DFT results

Crystal & Space group & System & Theory & Remark & Result \\
\hline
NPaS & P4/nmm, no. 129 & - & DFT (r2SCAN) & - & hole mass (in the ab plane) 0.25 m_e; hole mass (along c) 0.40 m_e \\
Ge$_{2}$Nb$_{2}$Y & I4/mmm, no. 139 & - & PET-OMat-S (machine-learned potential) & without LO-TO splitting & top optical phonon 269 cm-1 \\
Co$_{4}$Ga$_{2}$NiRu & R$\bar{3}$m, no. 166 & keeping the RuCo$_{4}$NiAl$_{2}$ lattice & DFT (PBEsol) & - & density of states within about 0.2 eV of the Fermi level 0.837 states/eV per atom; spin polarisation near the Fermi level -44.35 %; largest spin moment on one atom 1.303 μB \\
SnGeSi2 & I212121 & - & DFT (r2SCAN) & - & bulk modulus 74 GPa \\
Ag$_{2}$Au$_{3}$Cu & C2/m, no. 12 & [010] axis strained by +3%, remaining dimensions unchanged & EAM (force field) & - & lowest optical phonon at the zone centre (negative if imaginary) 65.66 cm⁻¹ \\
Br$_{2}$Cl$_{2}$Cs$_{2}$Pt & Pmm2, no. 25 & - & DFT-LDA & doubtful & mean electron mass 0.98 m_e \\
CoSe$_{3}$V & P2$_{1}$/m, no. 11 & - & MACE-MPA-0 (machine-learned potential) & - & shear modulus (Hill average) 33.74 GPa; Young's modulus (Hill average) 84.06 GPa; highest zone-centre vibration of the computed cell 267.4 cm⁻¹; Poisson's ratio (Hill average) 0.246; longitudinal speed of sound in a polycrystal 3.982 km/s; transverse speed of sound in a polycrystal 2.312 km/s \\
Cr2FeAl & Pmmm & -2.4% biaxial strain in the (001) plane & DFT (PBEsol) & - & volume 11.1 Å³/atom \\
Cd$_{4}$Mg$_{2}$Se$_{5}$Te & P3m1, no. 156 & - & DFT (PBEsol) & - & lowest optical phonon at the zone centre (negative if imaginary) 19.62 cm⁻¹ \\
Sc2Ni6B & R-3m & - & DFT (r2SCAN) & - & unscreened plasma energy of free electrons 2.87 eV; least unscreened plasma energy over polarisations 2.46 eV; lowest plasmon 11.29 eV; plasmonic quality −ε1/ε2 at 633 nm 0.19; sunlight absorbed by an opaque piece 42 %; daylight through a 10 nm film 21 % \\
amorphous Bi59Nb41 oxide & - & - & r2SCAN+rVV10 & a learned potential made the glass; this method failed its lab check; its conductivities tend to be low & Allen-Feldman thermal conductivity (100 K) 0.303 W/(m K); Allen-Feldman thermal conductivity (150 K) 0.406 W/(m K); Allen-Feldman thermal conductivity (200 K) 0.482 W/(m K); Allen-Feldman thermal conductivity (250 K) 0.537 W/(m K); Allen-Feldman thermal conductivity (400 K) 0.625 W/(m K); Allen-Feldman thermal conductivity (500 K) 0.653 W/(m K) \\
Ba$_{2}$Ga$_{3}$InSn$_{4}$ & P$\bar{4}$m2, no. 115 & - & DFT (r2SCAN) & - & states at the Fermi level per eV per atom of its element (Ba 5d) 0.28; states at the Fermi level per eV per atom of its element (In 5s) 0.12; states at the Fermi level per eV per atom of its element (In 5p) 0.28; states at the Fermi level per eV per atom of its element (Ga 4s) 0.087; states at the Fermi level per eV per atom of its element (Ga 4p) 0.22; states at the Fermi level per eV per atom of its element (Sn 5s) 0.048 \\